Calculated properties

formula; symmetry; functional; energy of formation [eV/atom]
Ca7Pm5Tl2Sn2N4; P2/m; r2SCAN+rVV10; -1.1
TaP2; P6/mmm; SCAN; 0.4
Hf2Al; P6_3/mmc; DFT (PBEsol); -0.3
MgZn6Ga2; Immm; DFT (r2SCAN); 0.0
BaAg2BSe4; I-42m; DFT (r2SCAN); -0.7
CuNi2Co3; P4/mmm; DFT (PBEsol); 0.1
Co3Ga2Ge2; Immm; DFT (r2SCAN); -0.1
La2RhIr3Ge4; P-4m2; DFT (r2SCAN); -0.9